AuGeMn2 (space group P4/mmm) was studied in r²SCAN, where its magnetic moment equals 0.00 μB/formula unit.
Within GGA-PBE, F6GaTl3 (space group P21/c) is found to have a magnetic moment of 0.00 μB per formula unit.
AgLa2Sn (space group P21/m) was studied in r²SCAN, where its M_tot equals 0.97 μB per formula unit.
BaBi2Cs (space group P4/mmm) was studied in r²SCAN, where its total spin moment per formula unit equals 0.00 μB.
Within r²SCAN, Al9BaFe2 (space group P6/mmm) is found to have a magnetic moment per formula unit of 0.00 μB.
Within vdW-DF-C09, Mo3O8Pb (space group Immm) (remark: another spin order may be lower) is found to have a net magnetic moment of 2.20 μB/formula unit.
Within r²SCAN, AlGe2Li3Sc3 (space group P-62m) is found to have a net moment per formula unit of 0.00 μB.
Hf2InNb (space group Fm-3m) was studied in r²SCAN, where its total magnetic moment equals 0.00 μB/formula unit.
Al4Fe5Mn (space group P4/mmm) was studied in GGA-PBEsol (remark: doubtful; another spin order may be lower), where its magnetic moment equals 1.54 μB/formula unit.
alpha-BW (space group I41/amd) was studied in revTPSS, where its total magnetic moment per formula unit equals 0.00 μ_B.
Within r2SCAN+rVV10, K5AuAs2 (space group P63/mmc) is found to have a magnetic moment per formula unit of 0.00 μB.
Within r²SCAN, Ni3AlH (space group Pm-3m) is found to have a total magnetic moment per formula unit of 0.00 μB.
CrITe (space group Pmmn) was studied in GGA-PBE, where its total spin moment equals 3.01 μB per formula unit.
Within LDA+SOC, CrAu3 (space group Pm-3m) is found to have a magnetic moment per formula unit of 4.46 μB.
Within r2SCAN+rVV10, Br3INb (space group C2) is found to have a net magnetic moment of 0.00 μB per formula unit.
fluorite-type H2La (space group Fm-3m) was studied in r²SCAN, where its magnetic moment per formula unit equals 0.00 μB.
Ba3Fe2O9Ti (space group P-3m1) was studied in r2SCAN+U, where its magnetic moment per formula unit equals 3.0 μB.
Within r²SCAN, GaMn2Nb (space group Fm-3m) is found to have a total magnetic moment per formula unit of 5.55 μB.
Within r2SCAN+rVV10, S3SbSc (space group Pnma) is found to have a magnetic moment of 0.00 μB/formula unit.
Mn2TeSe (space group R3m) was studied in r²SCAN, where its magnetic moment per formula unit equals 0.00 μB.
Within GGA-PBEsol, Fe2Lu (space group Fd-3m) is found to have a magnetic moment per formula unit of 2.80 μB.
Within GGA-PBE, Li2NbO6Os (space group R-3) (remark: other calculations of this phase find no net moment) is found to have a total magnetic moment per formula unit of 1.99 μ_B.
Within r2SCAN+D4, CLu3 (space group P-3m1) (remark: the magnetic order is undecided) is found to have a total spin moment of 0.61 μB/formula unit.
Ge5Te6 (space group R-3m) was studied in vdW-DF-cx, where its total magnetic moment per formula unit equals 0.00 μB.